Computed values

[r2SCAN with HSE06's shift] glassy silicon-hydrogen (58 at.% Si and 42 at.% H, ρ = 1.818 g/cm³) (remark: a learned potential made the glass; this method failed a lab check: refractive index): refractive index at 633 nm = 3.011
[r2SCAN with HSE06's shift] glassy In0.53Sn0.33Ga0.14Ox (remark: a learned potential made the glass): refractive index at 633 nm = 2.094
[r2SCAN with HSE06's shift] glassy Zn0.73W0.14Ga0.13O1.34 (remark: a learned potential made the glass): refractive index at 633 nm = 2.038
[r2SCAN with HSE06's shift] glassy SiC (atomic ratio Si:C = 75:25, ρ = 2.384 g/cm³) (remark: a learned potential made the glass; this method failed a lab check: refractive index): refractive index at 633 nm = 3.609
[r2SCAN with HSE06's shift] glassy Zn0.51In0.22Ga0.18W0.09O1.38 (remark: a learned potential made the glass): refractive index at 633 nm = 2.014
[r2SCAN with HSE06's shift] amorphous In87Ge13 oxide (remark: a learned potential made the glass): refractive index at 633 nm = 2.088
[r2SCAN with HSE06's shift] glassy B-N (50 at.% N, balance B, ρ = 2.188 g/cm³) (remark: a learned potential made the glass; this method failed a lab check: refractive index): refractive index at 633 nm = 1.978
[r2SCAN with HSE06's shift] glassy Sn0.58Zn0.23In0.19Ox (remark: a learned potential made the glass): refractive index at 633 nm = 2.089
[r2SCAN with HSE06's shift] glassy Al0.4Zn0.37Si0.23O1.43 (remark: a learned potential made the glass): refractive index at 633 nm = 1.704
[r2SCAN with HSE06's shift] glassy In0.9Si0.1O1.55 (remark: a learned potential made the glass): refractive index at 633 nm = 2.081
[r2SCAN with HSE06's shift] glassy Zn0.57Ga0.25Sn0.18O1.3 (remark: a learned potential made the glass): refractive index at 633 nm = 2.009
[r2SCAN with HSE06's shift] glassy Zn0.63Ga0.26In0.11Ox (remark: a learned potential made the glass): refractive index at 633 nm = 2.035